crystal & symmetry & system & theory & longitudinal modulus, as AMSET was given it [GPa] \\
\hline
SrZn2Sb2 & Pnma & temperature: 300, bands: hse06, carriers: holes, doping: 19 & strained cells' stresses (r²SCAN+rVV10) & 76 \\
hexagonal CaIn$_2$P$_2$ & No. 194 & - & strained cells' stresses (r²SCAN) & 113 \\